First-principles data

According to r²SCAN+rVV10, Ga$_{4}$BaSe$_{7}$ (#7) has a stiffness coefficient c$_{11}$ of 75.0 GPa, a stiffness coefficient c$_{12}$ of 23.7 GPa, a stiffness coefficient c$_{13}$ of 19.2 GPa, a stiffness coefficient c$_{22}$ of 68.1 GPa, a stiffness coefficient c$_{23}$ of 18.3 GPa and a stiffness coefficient c$_{33}$ of 57.7 GPa.
According to r²SCAN+rVV10 and r²SCAN, Se$_{2}$S (#5) has a stiffness coefficient c$_{11}$ of 22.3 GPa, a stiffness coefficient c$_{12}$ of 6.9 GPa, a stiffness coefficient c$_{13}$ of 18.6 GPa, a stiffness coefficient c$_{22}$ of 19.1 GPa, a stiffness coefficient c$_{23}$ of 18.2 GPa and a stiffness coefficient c$_{33}$ of 96.6 GPa.
According to r2SCAN, Ti8GaC4 (I4/m) has a stiffness coefficient c$_{11}$ of 208 GPa, a stiffness coefficient c$_{12}$ of 150 GPa, a stiffness coefficient c$_{13}$ of 79.3 GPa, a stiffness coefficient c$_{33}$ of 346 GPa, a stiffness coefficient c$_{44}$ of 108 GPa and a stiffness coefficient c$_{66}$ of 98.0 GPa.
At the r²SCAN+rVV10 level, C12H24Br2CaN6O7 (C2) shows a stiffness coefficient c$_{11}$ of 36.2 GPa, a stiffness coefficient c$_{12}$ of 13.8 GPa, a stiffness coefficient c$_{13}$ of 14.0 GPa, a stiffness coefficient c$_{22}$ of 21.1 GPa, a stiffness coefficient c$_{23}$ of 15.6 GPa and a stiffness coefficient c$_{33}$ of 24.0 GPa.
According to r2SCAN, PtP$_{2}$O$_{7}$ (#2) has a stiffness coefficient c$_{45}$ of -39.9 GPa, a stiffness coefficient c$_{46}$ of -11.1 GPa and a stiffness coefficient c$_{56}$ of 9.2 GPa.
According to r²SCAN and HSE06, VCu$_{3}$O$_{6}$ (#36) has a stiffness coefficient c$_{44}$ of 19.6 GPa, a stiffness coefficient c$_{55}$ of 36.5 GPa and a stiffness coefficient c$_{66}$ of 21.8 GPa.
At the r2SCAN level, Rh$_{5}$Eu$_{2}$B$_{4}$ (#69) shows a stiffness coefficient c$_{11}$ of 353 GPa, a stiffness coefficient c$_{12}$ of 93.8 GPa, a stiffness coefficient c$_{13}$ of 95.7 GPa, a stiffness coefficient c$_{22}$ of 263 GPa, a stiffness coefficient c$_{23}$ of 122 GPa and a stiffness coefficient c$_{33}$ of 356 GPa.
At the r2SCAN level, GaPdLa$_{4}$ (#15) shows a stiffness coefficient c$_{44}$ of 21.1 GPa, a stiffness coefficient c$_{55}$ of 9.8 GPa, a stiffness coefficient c$_{66}$ of 14.4 GPa, a stiffness coefficient c$_{15}$ of 13.4 GPa, a stiffness coefficient c$_{25}$ of 4.4 GPa and a stiffness coefficient c$_{35}$ of 8.5 GPa.
At the r²SCAN+rVV10 level, LiN$_{3}$O$_{4}$·2H$_{2}$O (#15) shows a stiffness coefficient c$_{11}$ of 66.8 GPa, a stiffness coefficient c$_{12}$ of 20.3 GPa, a stiffness coefficient c$_{13}$ of 5.1 GPa, a stiffness coefficient c$_{22}$ of 66.7 GPa, a stiffness coefficient c$_{23}$ of 8.6 GPa and a stiffness coefficient c$_{33}$ of 32.2 GPa.
At the r2SCAN level, Ga$_{2}$CuTi$_{3}$ (#65) shows a stiffness coefficient c$_{44}$ of 107 GPa, a stiffness coefficient c$_{55}$ of 110 GPa and a stiffness coefficient c$_{66}$ of 82.6 GPa.
At the r2SCAN level, Cs$_{2}$Zn(SO$_{4}$)$_{2}$·6H$_{2}$O Tutton's salt shows a stiffness coefficient c$_{11}$ of 41.3 GPa, a stiffness coefficient c$_{12}$ of 20.0 GPa, a stiffness coefficient c$_{13}$ of 24.4 GPa, a stiffness coefficient c$_{22}$ of 46.9 GPa, a stiffness coefficient c$_{23}$ of 15.2 GPa and a stiffness coefficient c$_{33}$ of 41.8 GPa.
At the r²SCAN+rVV10 level, C12H8CuN8NiO4 (C2/c) shows a stiffness coefficient c$_{11}$ of 69.3 GPa, a stiffness coefficient c$_{12}$ of 50.0 GPa, a stiffness coefficient c$_{13}$ of 18.0 GPa, a stiffness coefficient c$_{22}$ of 58.3 GPa, a stiffness coefficient c$_{23}$ of 7.6 GPa and a stiffness coefficient c$_{33}$ of 17.4 GPa.
According to r²SCAN+rVV10, SnSc$_{6}$Sb$_{5}$ (#12) has a stiffness coefficient c$_{46}$ of 23.1 GPa.
At the r²SCAN+rVV10 level, Rb$_{2}$TeSe$_{2}$ (#36) shows a stiffness coefficient c$_{11}$ of 37.8 GPa, a stiffness coefficient c$_{12}$ of 11.1 GPa, a stiffness coefficient c$_{13}$ of 9.5 GPa, a stiffness coefficient c$_{22}$ of 34.1 GPa, a stiffness coefficient c$_{23}$ of 9.8 GPa and a stiffness coefficient c$_{33}$ of 33.4 GPa.
At the r²SCAN+rVV10 level, La3As2S (Immm) shows a stiffness coefficient c$_{11}$ of 135 GPa, a stiffness coefficient c$_{12}$ of 24.4 GPa, a stiffness coefficient c$_{13}$ of 71.2 GPa, a stiffness coefficient c$_{22}$ of 183 GPa, a stiffness coefficient c$_{23}$ of 24.0 GPa and a stiffness coefficient c$_{33}$ of 132 GPa.
According to r2SCAN, BeP$_{2}$ (#92) has a stiffness coefficient c$_{11}$ of 162 GPa, a stiffness coefficient c$_{12}$ of 62.7 GPa, a stiffness coefficient c$_{13}$ of 46.3 GPa, a stiffness coefficient c$_{33}$ of 155 GPa, a stiffness coefficient c$_{44}$ of 68.5 GPa and a stiffness coefficient c$_{66}$ of 91.0 GPa.
At the r2SCAN level, Ir$_{3}$YB (#221) shows a stiffness coefficient c$_{11}$ of 444 GPa, a stiffness coefficient c$_{12}$ of 132 GPa and a stiffness coefficient c$_{44}$ of 93.8 GPa.
According to r2SCAN, ZnAg$_{2}$SrF$_{8}$ (#2) has a stiffness coefficient c$_{24}$ of -8.8 GPa, a stiffness coefficient c$_{25}$ of -1.8 GPa, a stiffness coefficient c$_{26}$ of -19.5 GPa, a stiffness coefficient c$_{34}$ of -1.0 GPa, a stiffness coefficient c$_{35}$ of -1.1 GPa and a stiffness coefficient c$_{36}$ of -5.1 GPa.
At the r2SCAN level, Ni$_{2}$MoB$_{4}$ (#71) shows a stiffness coefficient c$_{44}$ of 98.0 GPa, a stiffness coefficient c$_{55}$ of 67.7 GPa and a stiffness coefficient c$_{66}$ of 166 GPa.
According to r2SCAN, CuPd$_{5}$Sc$_{6}$ (#71) has a stiffness coefficient c$_{11}$ of 171 GPa, a stiffness coefficient c$_{12}$ of 94.6 GPa, a stiffness coefficient c$_{13}$ of 83.6 GPa, a stiffness coefficient c$_{22}$ of 162 GPa, a stiffness coefficient c$_{23}$ of 94.9 GPa and a stiffness coefficient c$_{33}$ of 171 GPa.
According to r²SCAN+rVV10, C6H12MnN8O4 (P-1) has a stiffness coefficient c$_{24}$ of -0.1 GPa, a stiffness coefficient c$_{25}$ of 1.9 GPa, a stiffness coefficient c$_{26}$ of 1.5 GPa, a stiffness coefficient c$_{34}$ of -0.9 GPa, a stiffness coefficient c$_{35}$ of -2.4 GPa and a stiffness coefficient c$_{36}$ of 0.3 GPa.
According to r²SCAN+rVV10, USbTe (#129) has a stiffness coefficient c$_{11}$ of 114 GPa, a stiffness coefficient c$_{12}$ of 61.9 GPa, a stiffness coefficient c$_{13}$ of 34.2 GPa, a stiffness coefficient c$_{33}$ of 111 GPa, a stiffness coefficient c$_{44}$ of 39.4 GPa and a stiffness coefficient c$_{66}$ of 67.1 GPa.
According to r2SCAN, Pd$_{3}$P (#62) has a stiffness coefficient c$_{11}$ of 198 GPa, a stiffness coefficient c$_{12}$ of 146 GPa, a stiffness coefficient c$_{13}$ of 162 GPa, a stiffness coefficient c$_{22}$ of 223 GPa, a stiffness coefficient c$_{23}$ of 109 GPa and a stiffness coefficient c$_{33}$ of 205 GPa.
At the r2SCAN level, AlPd$_{2}$Ba (#166) shows a stiffness coefficient c$_{11}$ of 99.3 GPa, a stiffness coefficient c$_{12}$ of 48.5 GPa, a stiffness coefficient c$_{13}$ of 37.5 GPa, a stiffness coefficient c$_{33}$ of 84.3 GPa, a stiffness coefficient c$_{44}$ of 17.2 GPa and a stiffness coefficient c$_{14}$ of 1.1 GPa.
According to r²SCAN+rVV10, CH$_{4}$LiN$_{3}$ (#14) has a stiffness coefficient c$_{44}$ of 27.5 GPa, a stiffness coefficient c$_{55}$ of 18.0 GPa, a stiffness coefficient c$_{66}$ of 21.5 GPa, a stiffness coefficient c$_{15}$ of -0.9 GPa, a stiffness coefficient c$_{25}$ of 3.3 GPa and a stiffness coefficient c$_{35}$ of -7.5 GPa.
At the r2SCAN level, Ca2Ag2In (C2/c) shows a stiffness coefficient c$_{46}$ of 2.6 GPa.
According to r²SCAN+rVV10, C$_{16}$H$_{15}$NO$_{2}$ (#2) has a stiffness coefficient c$_{45}$ of 1.5 GPa, a stiffness coefficient c$_{46}$ of 1.3 GPa and a stiffness coefficient c$_{56}$ of 0.4 GPa.
According to r²SCAN+U, V$_{6}$AgO$_{15}$ (#8) has a stiffness coefficient c$_{44}$ of 44.2 GPa, a stiffness coefficient c$_{55}$ of 35.8 GPa, a stiffness coefficient c$_{66}$ of 43.7 GPa, a stiffness coefficient c$_{15}$ of 3.2 GPa, a stiffness coefficient c$_{25}$ of -15.3 GPa and a stiffness coefficient c$_{35}$ of -17.0 GPa.
At the r2SCAN level, ZnRhNb$_{2}$ (#47) shows a stiffness coefficient c$_{44}$ of 116 GPa, a stiffness coefficient c$_{55}$ of 18.1 GPa and a stiffness coefficient c$_{66}$ of 129 GPa.
According to r²SCAN+rVV10, CdMg$_{3}$Te$_{4}$ (#215) has a stiffness coefficient c$_{11}$ of 49.9 GPa, a stiffness coefficient c$_{12}$ of 34.3 GPa and a stiffness coefficient c$_{44}$ of 18.8 GPa.
According to r2SCAN, RhNi$_{3}$Ca$_{2}$Ge$_{4}$ (#115) has a stiffness coefficient c$_{11}$ of 174 GPa, a stiffness coefficient c$_{12}$ of 64.3 GPa, a stiffness coefficient c$_{13}$ of 93.8 GPa, a stiffness coefficient c$_{33}$ of 173 GPa, a stiffness coefficient c$_{44}$ of 64.2 GPa and a stiffness coefficient c$_{66}$ of 52.4 GPa.
At the r²SCAN+rVV10 level, Sc$_{2}$K$_{2}$TeS$_{6}$ (#12) shows a stiffness coefficient c$_{11}$ of 98.4 GPa, a stiffness coefficient c$_{12}$ of 25.7 GPa, a stiffness coefficient c$_{13}$ of 19.3 GPa, a stiffness coefficient c$_{22}$ of 102 GPa, a stiffness coefficient c$_{23}$ of 20.0 GPa and a stiffness coefficient c$_{33}$ of 60.6 GPa.